First-principles data

Task: estimate the r2SCAN result for Tl2CrO4 [C2/m].
Answer: unit cell volume (56 atoms) 997.9 Å³ and volume per atom 17.82 Å³

Task: estimate the GFN1-xTB (tight binding) result for cubic SnSi7 [#215].
Answer: cell volume 183.7 Å³ and number of formula units Z 1